DFT results

| crystal | symmetry | theory | result |
|---|---|---|---|
| Mg2SnZrO6 | I4/m | rigid-ion Morse (force field) | cell volume (20 atoms) 247.8 Å³ |
| gadolinium magnesium rhodium oxide (Gd$_{2}$MgRhO$_{6}$) | P2$_{1}$/c | r²SCAN | unit cell volume 231.8 Å³; number of atoms in the cell 20 |
| molybdenum sulfide selenide (MoSeS) | Cm | r2SCAN+rVV10 | unit-cell volume 464.2 Å³; number of formula units Z 8 |
| alpha-calcium | - | MEAM (force field) | conventional cell volume (4 atoms) 173.8 Å³ |
| MgV2O6 | Pbca | r2SCAN+U | unit-cell volume (72 atoms) 966.2 Å³; volume per atom 13.42 Å³ |
| Y2VIrRh2 | C2/m | PET-OMAD-S (machine-learned potential) | unit cell volume (12 atoms) 206.8 Å³; volume per atom 17.23 Å³ |
| calcium selenide (CaSe$_{2}$) | C2/c | HSE06 | unit cell volume (12 atoms) 312.5 Å³ |
| RuCu3Ni5 | I-4m2 | PBEsol | unit cell volume (18 atoms) 236.8 Å³ |
| 2H-SiGe | - | r²SCAN | volume of the unit cell 85.74 Å³; number of atoms in the cell 4 |
| Zr-Au-Cu compound ZrAuCu$_{2}$ | Pmm2 | PBEsol | cell volume (Z = 1) 61.24 Å³ |
| CdPo | F-43m | PBEsol | unit-cell volume (Z = 4) 298.7 Å³ |
| magnesium beryllium aluminum phosphide (MgBe$_{2}$AlP$_{3}$) | P6$_{3}$ | r²SCAN | cell volume 679.6 Å³; number of formula units Z 6; volume per atom 16.18 Å³ |
| Sb$_{2}$ScAlO$_{6}$ | R3m | OFR2 | cell volume V (hexagonal axes, Z = 3) 386.0 Å³ |
| Sc-Cu-Ga compound Sc$_{2}$Cu$_{5}$Ga$_{3}$ | Cmc2$_{1}$ | r²SCAN | cell volume V 583.2 Å³; number of formula units Z 4; volume per atom 14.58 Å³ |
| zirconium silver aluminum silicide (Zr$_{3}$AgAl$_{3}$Si$_{2}$) | P-62m | vdW-DF3-opt1 | unit cell volume 155.6 Å³; number of atoms in the cell 9 |
| barium zirconium hafnium oxide (Ba$_{2}$ZrHfO$_{6}$) | Fm-3m | SevenNet-l3i5 (machine-learned potential) | unit-cell volume 605.2 Å³; number of atoms in the cell 40 |